DFT results

r²SCAN with HSE06 band edges run on cubic AlGa₃P₄ (P4̄3m, No. 215), interstitial gallium, at the allowed chemical potentials that minimize its formation energy (remark: further charges may be stable) finished: formation energy at the VBM for charge state +2 = 1.55 eV, formation energy at the VBM for charge state +1 = 2.14 eV, formation energy at the VBM for charge state 0 = 4.39 eV
DFT-r2SCAN run on tetragonal UNa₄S₅ (I4/m, No. 87) finished: energy spacing of the two uppermost valence bands = 0.12 eV
HSEsol run on tetragonal Pd₅FeV₂ (I4/mmm, No. 139), in the Co₂FePd₅ lattice (remark: doubtful: the run may have ended in a false, metastable or unconverged electronic or spin state) finished: near-Fermi-level density of states (DOS, window half-width ≈ 0.2 eV) = 0.534 states/eV per atom, spin polarisation in the vicinity of the Fermi level = -16.60 %
DFT-r2SCAN run on orthorhombic Cu₅Pt₅Sr₂ (Pmmm, No. 47) finished: C44 = 58.7 GPa, C55 = 57.1 GPa, C66 = 61.7 GPa
DFT-r2SCAN run on orthorhombic BiAg₂SbSe₄ (Imma, No. 74) finished: main component Vzz of the EFG tensor at Bi = -2.80 ×10²¹ V/m², asymmetry parameter η of the Bi EFG tensor = 0.28, modulus of the bismuth nuclear quadrupole coupling e²Qq/h = 28.5 MHz, position of the highest-frequency peak in the bismuth NQR spectrum = 4.73 MHz, main component Vzz of the EFG tensor at Sb = -0.95 ×10²¹ V/m², asymmetry parameter η of the Sb EFG tensor = 0.32
r²SCAN+rVV10 run on tetragonal In₂CdSe₄ (I4̄2m, No. 121), temp. 600 K finished: lattice thermal conductivity along the a axis within a single 100 nm grain = 1.7 W m⁻¹ K⁻¹, lattice thermal conductivity κL of an individual 100 nm crystallite along the b axis = 1.7 W m⁻¹ K⁻¹, lattice contribution to the thermal conductivity along c within one grain of size 100 nm = 1.1 W m⁻¹ K⁻¹
r²SCAN+rVV10 run on CsICl3 (I4/mmm) finished: me* = 0.53 mₑ
DFT-PBEsol run on GaAsS4 (I-4), on the lattice of AlAsS4 finished: calculated band gap Eg = 1.5 eV
r²SCAN+rVV10 run on YPu2Br6 (C2/m) finished: μ_Y = -0.08 μ_B, μ_Pu = 5.35 μ_B
DFT-r2SCAN run on trigonal Zn₂Pd₂CaBa (P3̄m1, No. 164) finished: main component Vzz of the EFG tensor at Ba = -10.9 ×10²¹ V/m², asymmetry parameter η of the Ba EFG tensor = 0.00, modulus of the barium nuclear quadrupole coupling e²Qq/h = 62.3 MHz, position of the highest-frequency peak in the barium NQR spectrum = 31.2 MHz, main component Vzz of the EFG tensor at Ca = 0.08 ×10²¹ V/m², asymmetry parameter η of the Ca EFG tensor = 0.00
DFT-PBEsol run on monoclinic Al₂K₂S₃Te (C2, No. 5) finished: Voigt–Reuss–Hill shear modulus = 11.17 GPa, Young's modulus (Voigt–Reuss–Hill average) = 29.65 GPa, isotropic Poisson ratio (VRH) = 0.328, longitudinal wave speed cL in a polycrystal = 4.026 km/s, speed of sound (shear waves, polycrystal) = 2.039 km/s
r²SCAN+rVV10 run on triclinic Na₄Ge₂Te₅ (P1̄, No. 2) finished: tellurium 5p band centre (filled states only, valence band top at zero) = -1.61 eV